Simulation summary

| crystal | symmetry | method | remark | result | observed |
|---|---|---|---|---|---|
| BaCu8Mg2O26V6 | Pm | r2SCAN+U | - | energy above the convex hull 14 meV per atom; density ρ 4.44 g/cc | - |
| CeCl8Co2Cs | R-3 | r2SCAN+U+rVV10 | - | energy above the convex hull 77 meV per atom; density ρ 3.33 g/cc | - |
| CaCl5Cs2Li | Cmc2_1 | r2SCAN+rVV10 | - | energy above the convex hull 40 meV per atom; E_coh 3.78 eV atom⁻¹; density ρ 2.91 g/cc | - |
| S3SnZr | P2_1/m | r2SCAN+rVV10 | - | energy above the convex hull 80 meV per atom; E_coh 4.96 eV atom⁻¹; density ρ 4.23 g/cc; formation enthalpy with spin-orbit coupling -1.217 eV atom⁻¹ | S3SnZr (orthorhombic, Pnma): density = 4.302 g/cm³ (calculated from X-ray cell) |
| Ca2Ge | Fm-3m | r²SCAN | - | energy above the convex hull 0.0 meV per atom; E_coh 3.41 eV atom⁻¹; density ρ 2.75 g/cc | - |
| Cs2PbCd2Se4 | C2/m | r2SCAN+rVV10 | - | energy above the convex hull 5 meV per atom; E_coh 3.02 eV atom⁻¹; density ρ 5.76 g/cc; formation enthalpy with spin-orbit coupling -0.985 eV atom⁻¹ | - |
| Al2CaGeO6 | R-3 | r²SCAN | - | energy above the convex hull 75 meV per atom; E_coh 5.90 eV atom⁻¹; density ρ 3.82 g/cc | - |
| C2LiO6Pr | C2/c | r²SCAN | 4f levels left out | energy above the convex hull 0.0 meV per atom; density ρ 4.02 g/cc | - |